Compound	Symmetry	Case	Functional	Remark	Result
Nd2BiN	P4/nmm	-	r2SCAN+SOC	The undoped crystal's own electrons and holes change the coefficient by 10 μV/K or more up to 10²⁰ per cm³ at 300 K, up to 10²¹ at 600 K and up to 10²¹ at 900 K, and the second set's often at heavier doping and lower temperature too. Those values, of which some even have their sign reversed, hang on the overlap, and on giving electrons and holes the same relaxation time. r2SCAN can close a real gap. In the DFT code and without spin-orbit coupling, HSE06 gives these bands no gap	undoped Seebeck coefficient (300 K) 10 μV/K; undoped Seebeck coefficient (600 K) 3 μV/K; undoped Seebeck coefficient (900 K) -5 μV/K
B2 Cd1 Ge1 O6	R-3, No. 148	-	r2SCAN	-	mean electron mass 0.48 electron masses
GaSb₀.₂₅P₀.₇₅/Ga₀.₃₇₅Al₀.₆₂₅As (substrate: AlAs₀.₃₁₂₅P₀.₆₈₇₅(001))	-	-	HSE06+SOC	-	electron barrier from the first layer into the second -0.119 eV; hole barrier from the first layer into the second 0.406 eV; theoretical first layer's gap 1.463 eV; theoretical second layer's gap 1.750 eV
Br6 I1 S1 Ti3	P3m1, No. 156	-	r2SCAN+U+rVV10	-	theoretical layer band gap 1.36 eV; theoretical layer band gap with spin-orbit coupling 1.34 eV
In0.6875Ga0.3125As/ZnTe on MgS0.5Te0.5(110)	-	-	HSE06+SOC	-	hole barrier from the first layer into the second 0.143 eV; theoretical first layer's gap 0.230 eV; theoretical second layer's gap 2.007 eV
Rh4Pt5Cu	P4/mmm	-	r2SCAN	-	magnetisation 0.038 T; spin polarisation at Fermi level 3 %
ScGa₇N₈ (scandium gallium nitride)	Cm, No. 8	-	r2SCAN	-	specific heat at 300 K 0.444 J/(g K)
Bi₂CdPtO₆ (bismuth cadmium platinum oxide)	R3, No. 146	-	r2SCAN shifted to the HSE06 gap	-	refractive index at 589 nm (across c) 2.79; refractive index at 589 nm (along c) 2.69
CrZnAl₂ intermetallic	I-4m2, No. 119	-	r2SCAN	-	volume 14.5 Å³ per atom
EuGdAuTe3	P21/m	-	r2SCAN+rVV10	-	states at the Fermi level per eV per atom of its element (Eu 5d) 0.008; states at the Fermi level per eV per atom of its element (Eu 4f) 0.99; states at the Fermi level per eV per atom of its element (Gd 5d) 0.010; states at the Fermi level per eV per atom of its element (Gd 4f) 0.00; states at the Fermi level per eV per atom of its element (Au 5d) 0.003; states at the Fermi level per eV per atom of its element (Te 5s) 0.00
Ag1 O4 Te1	P2₁/c, No. 14	-	PBEsol+U	-	highest polar longitudinal frequency 676 cm-1
MgCoZn₁₁ intermetallic	C2/m, No. 12	-	r2SCAN	-	plasma frequency 3.97 eV; rms Fermi velocity 4.93 ×10⁵ m/s; resistivity times mean free path 17.0 ×10⁻¹⁶ Ω m²; lowest plasma frequency 3.38 eV; highest plasma frequency 4.26 eV; resistivity times mean free path along best axis 15.1 ×10⁻¹⁶ Ω m²
FeAs3O9	Cc	-	r2SCAN+U	-	electrons per atom (filled shells, Fe 3d) 5.6; band centre from the valence band top (filled shells, Fe 3d) -5.51 eV; electrons per atom (filled shells, As 4s) 0.5; band centre from the valence band top (filled shells, As 4s) -9.13 eV; electrons per atom (filled shells, As 4p) 1.2; band centre from the valence band top (filled shells, As 4p) -5.07 eV
RhAl₃ intermetallic	P6₃/mmc, No. 194	-	PBEsol+DMFT	-	largest lasting moment of a d shell in the paramagnet 0.017 μB; largest instantaneous moment of a d shell 1.108 μB; mass enhancement of the quasiparticles 1.016
Ca5 S4 Te1	R-3m, No. 166	-	r2SCAN+rVV10	-	volume 24.5 Å³ per atom
Sb2 Se2 Te1	R3m, No. 160	Se_Sb, crystallographic site 3a located at 0, 0, 0	r2SCAN+rVV10 with HSE06 band edges	-	transition level above valence band (+1/0) 0.10 eV; transition level below conduction band (+1/0) 0.54 eV; transition level above valence band (0/-1) 0.27 eV; transition level below conduction band (0/-1) 0.38 eV
Sb3 Se4	C2/m, No. 12	-	r2SCAN+rVV10	-	spin polarisation of the current, negative for the minority spin 0.00 %; root-mean-square Fermi velocity 5.32 10⁵ m/s; lowest plasma frequency of any direction 0.91 eV; resistivity times mean free path 56.0 10⁻¹⁶ Ω m²; resistivity times mean free path, along the best axis 31.3 10⁻¹⁶ Ω m²; resistivity times mean free path, along the worst axis 221.4 10⁻¹⁶ Ω m²
Cu(111) [Fm-3m]/MoS₂(0001) [R3m] stack	-	-	r2SCAN+rVV10	-	shortest distance across 2.38 Å; interface dipole 0.40 eV
wurtzite ZnSe	P63mc	-	r2SCAN	-	field gradient Vzz (Zn) 0.022 ×10²¹ V/m²; field gradient's asymmetry (Zn) 0.00; quadrupole coupling size (Zn) 0.066 MHz; highest NQR line (Zn) 0.020 MHz; field gradient Vzz (Se) 0.69 ×10²¹ V/m²; field gradient's asymmetry (Se) 0.00
Ca5Sb3O	I4/mcm	-	r2SCAN+rVV10	has imaginary modes; without LO-TO splitting	top optical phonon 439 cm⁻¹
CrFeGe2	P21	-	r2SCAN	-	shear modulus 83.5 GPa; Young's modulus 211 GPa; Poisson ratio 0.26; density 7.81 g/cm³; hydrostatic bulk modulus 148 GPa; universal anisotropy index 0.03
Sr₅Al₂As₆ (strontium aluminum arsenide)	Pbam, No. 55	(110) surface plane, a half-occupied layer of Sr termination above As, from the bulk band edges	HSE06	-	surface ionization energy 2.84 eV
Ti₂C (titanium carbide)	Pbcn, No. 60	-	r2SCAN	-	field gradient Vzz (Ti) 7.09 ×10²¹ V/m²; field gradient's asymmetry (Ti) 0.87; quadrupole coupling size (Ti) 42.3 MHz; highest NQR line (Ti) 8.34 MHz; field gradient Vzz (C) -0.42 ×10²¹ V/m²; field gradient's asymmetry (C) 0.64
La₂Sc₃Sn₄ intermetallic	P2₁/c, No. 14	-	r2SCAN	-	mean Bader charge (La) 1.37 e; mean Bader charge (Sc) 1.45 e; mean Bader charge (Sn) -1.77 e